DFT results

r²SCAN run on SnGa₂Pt₃ [P2₁/m, no. 11] finished: energy above hull = 84 meV/atom, cohesive energy = 4.92 eV/atom, states at Fermi level = 0.27 per eV per atom, unenhanced Sommerfeld coefficient = 3.78 mJ/(mol K²), density = 12.88 g/cm³, formation energy with spin-orbit coupling = -0.555 eV/atom
r²SCAN run on Mn₃Se₄ [P-1, no. 2] finished: energy above hull = 24 meV/atom, cohesive energy = 3.63 eV/atom, states at Fermi level = 0.11 per eV per atom, unenhanced Sommerfeld coefficient = 1.82 mJ/(mol K²), density = 5.38 g/cm³
r²SCAN+rVV10 run on PtCr2O8 [C2/m] finished: vibrational entropy (50 K) = 18 J/(mol K), vibrational entropy (100 K) = 55 J/(mol K), vibrational entropy (200 K) = 134 J/(mol K), vibrational entropy (298 K) = 202 J/(mol K), vibrational entropy (600 K) = 355 J/(mol K), vibrational entropy (1000 K) = 485 J/(mol K)
PBEsol+DMFT run on Co₅Nb [Cmmm, no. 65] finished: electronic heat capacity coefficient γ = 58.254 mJ/(mol K²)
PBEsol+DMFT run on Rh2Ni3 [Immm] finished: electronic heat capacity coefficient γ = 36.825 mJ/(mol K²)
r²SCAN run on Zn₂PdMg [Pmmn, no. 59] finished: energy above hull = 36 meV/atom, cohesive energy = 2.61 eV/atom, states at Fermi level = 0.29 per eV per atom, unenhanced Sommerfeld coefficient = 2.72 mJ/(mol K²), density = 7.28 g/cm³
r²SCAN run on Li₂Sb [P-62c, no. 190] finished: energy above hull = 0.0 meV/atom, cohesive energy = 2.57 eV/atom, states at Fermi level = 0.16 per eV per atom, unenhanced Sommerfeld coefficient = 1.14 mJ/(mol K²), density = 3.80 g/cm³, formation energy with spin-orbit coupling = -0.665 eV/atom; vs measured: density 3.79 g/cm³ (Mg2Ga type, directly measured density)
r²SCAN run on CsRe(H3PO4)(HPO4)2 [P-1] finished: isochoric heat capacity (50 K) = 75 J/(mol K), isochoric heat capacity (100 K) = 139 J/(mol K), isochoric heat capacity (200 K) = 233 J/(mol K), isochoric heat capacity (298 K) = 304 J/(mol K), isochoric heat capacity (600 K) = 422 J/(mol K), isochoric heat capacity (1000 K) = 482 J/(mol K)
r²SCAN run on Co₂BaGe₂ [I4/mmm, no. 139] finished: energy above hull = 53 meV/atom, cohesive energy = 4.18 eV/atom, states at Fermi level = 0.29 per eV per atom, unenhanced Sommerfeld coefficient = 3.45 mJ/(mol K²), density = 6.59 g/cm³
r²SCAN run on Al₃NiY₃Ge₂ [P-62m, no. 189] finished: vibrational entropy (50 K) = 18.0 J/(mol K), vibrational entropy (100 K) = 79.2 J/(mol K), vibrational entropy (200 K) = 194.4 J/(mol K), vibrational entropy (298 K) = 275.4 J/(mol K), vibrational entropy (600 K) = 426.6 J/(mol K), vibrational entropy (1000 K) = 540.0 J/(mol K)
r²SCAN run on MnPd12Pt3 [P4/mmm] finished: energy above hull = 21 meV/atom, cohesive energy = 4.45 eV/atom, states at Fermi level = 1.33 per eV per atom, unenhanced Sommerfeld coefficient = 50.2 mJ/(mol K²), density = 13.29 g/cm³, formation energy with spin-orbit coupling = -0.113 eV/atom
r²SCAN, harmonic, at constant volume run on Rh₄Ni₂Hf₂B [I4/mmm, no. 139] finished: harmonic heat capacity at 298 K by r2SCAN = 201.6 J/(mol K)